{"formula": "Au2Ba3", "sg": "R-3c, #167", "xc": "r²SCAN", "maximum ρλ over the transport axes [×10⁻¹⁶ Ω m²]": 48.5}
{"formula": "PdNiSn4", "sg": "P4/mmm", "case": "at 4 GPa", "xc": "vdW-DF3-opt1", "D(E) averaged from about 0.2 eV below to about 0.2 eV above EF [states/eV per atom]": 0.423}